Simulation summary

| Formula | Space group | Case | Method | Result |
|---|---|---|---|---|
| Ag2CdSiSeS3 | Cm | holes | HSE06 + spin-orbit coupling | Seebeck coefficient α for a doping density of 1e+18/cm³ at 300 K 590 μV K⁻¹; Seebeck coefficient α for a doping density of 1e+19/cm³ at 300 K 392 μV K⁻¹; Seebeck coefficient α for a doping density of 1e+20/cm³ at 300 K 198 μV K⁻¹; Seebeck coefficient α for a doping density of 1e+21/cm³ at 300 K 55 μV K⁻¹ |
| I-42d CuGaTe2(103) on I-42d CuInTe2(103), fit 2 | - | - | r2SCAN+rVV10 | work of separation per unit interface area 1.25 J m⁻²; smallest atom-to-atom distance between the two slabs 2.58 angstrom; interface dipole barrier -0.12 eV |